Computed values

PBE+U predicts that LiMn2HgF7 (Imma, #74) has a net magnetisation per formula unit of 0.00 μ_B.
r2SCAN+U gives Bi3MnO6 (Cmc2_1, #36) a net magnetisation per formula unit of 4.0 μ_B.
DFT-LDA predicts that L21 Ru2FeSi has a net magnetisation per formula unit of 3.28 μ_B.
r2SCAN meta-GGA gives YBi7Mo4O24 (P1, #1) a net magnetisation per formula unit of 0.00 μ_B.
GGA-PBE gives LaFe8Si5 (I4/mcm, #140) a net magnetisation per formula unit of 10.8 μ_B.
r2SCAN meta-GGA gives LiAgI2 (P4/nmm, #129) a net magnetisation per formula unit of 0.00 μ_B.
r2SCAN meta-GGA predicts that orthorhombic Gd2TiO5 (remark: the magnetic order is undecided) has a net magnetisation per formula unit of 0.00 μ_B.
GGA-PBEsol gives MnFeGe (Pmmn) (remark: other calculations of this phase find no net moment) a net magnetisation per formula unit of 4.74 μ_B.
r2SCAN+rVV10 predicts that Sr3In3Al (C2/m, #12) has a net magnetisation per formula unit of 0.00 μ_B.
optPBE-vdW predicts that Zr2VS4Se2 (P3m1, #156) (remark: another spin order may be lower) has a net magnetisation per formula unit of 0.94 μ_B.
GGA-PBEsol predicts that CdTiVO4 (Cm, #8) (remark: another spin order may be lower) has a net magnetisation per formula unit of 2.18 μ_B.
r2SCAN+U predicts that CeZrF7 (P2_1, #4) has a net magnetisation per formula unit of 1.00 μ_B.
rev-vdW-DF2 predicts that Sn4Ge4SeS7 (P21) has a net magnetisation per formula unit of 0.00 μ_B.
GGA-PBE predicts that GdNiSb (F-43m) (remark: other calculations of this phase find no net moment) has a net magnetisation per formula unit of 7.00 μ_B.
r2SCAN meta-GGA gives Mg3Hf4N8 (R-3m, #166) (remark: the magnetic order is undecided) a net magnetisation per formula unit of 0.00 μ_B.
r2SCAN meta-GGA predicts that LiTlS (P213) has a net magnetisation per formula unit of 0.00 μ_B.
MVS predicts that BaIr2Co (R3m, #160) (remark: another spin order may be lower) has a net magnetisation per formula unit of 2.82 μ_B.
r2SCAN meta-GGA gives MnPtCo3Ni3 (Amm2, #38) (remark: another spin order may be lower) a net magnetisation per formula unit of 11.72 μ_B.
r2SCAN+rVV10 predicts that SrMgSbBr (R-3m, #166) has a net magnetisation per formula unit of 0.00 μ_B.
r2SCAN+rVV10 gives KScCl3 (P63/mmc) a net magnetisation per formula unit of 0.21 μ_B.
r2SCAN meta-GGA predicts that Ag3ZnFe3F14 (R-3m, #166) (remark: the magnetic order is undecided) has a net magnetisation per formula unit of 5.00 μ_B.
vdW-DF3-opt2 predicts that Zr5Ge3 (P6_3/mcm, #193) has a net magnetisation per formula unit of 0.00 μ_B.
r2SCAN meta-GGA predicts that Ca7B2 (P4/mmm, #123) has a net magnetisation per formula unit of 0.00 μ_B.
r2SCAN+U+rVV10 gives CuRhF5 (C2/c) a net magnetisation per formula unit of 1.00 μ_B.